Simulation summary

- V6IrGa [Pm-3], (201) face: r2SCAN E_surf 2.94 J m⁻²
- CoSeS [P2_13], (001) face, 5.6 Å thick: r2SCAN E_surf 0.13 J m⁻²
- Hf4CoAg [P4/mmm], (110) face, 4.5 Å thick: mBEEF (remark: doubtful: it includes the strain energy of another functional's geometry) E_surf 1.83 J m⁻²
- ordered Mg0.5Hg0.5Te [R3m], (01-15) face: r2SCAN (remark: may be polar) E_surf 0.33 J m⁻²